DFT results

| formula | space group | method | La 5d PDOS per atom integrated over occupied states | lanthanum 5d band centre (filled states only, Fermi level at zero) [eV] | La 4f PDOS per atom integrated over occupied states | lanthanum 4f band centre (filled states only, Fermi level at zero) [eV] | Rh 4d PDOS per atom integrated over occupied states | rhodium 4d band centre (filled states only, Fermi level at zero) [eV] |
|---|---|---|---|---|---|---|---|---|
| La2RhPdGe4 | Amm2 | DFT (r2SCAN) | 2.1 | -2.42 | 0.2 | -1.71 | 8.3 | -2.78 |